compound, space group, functional, computed absorption edge offset above Eg [eV], direct optical absorption onset E_onset at 10 μm⁻¹ [eV], theoretical maximum power conversion efficiency of a 0.5 μm thick solar cell from direct absorption [%]
monoclinic Li4FeHfO6, C2, r2SCAN+U shifted to the HSE06 gap, 0.30, 1.94, 12.4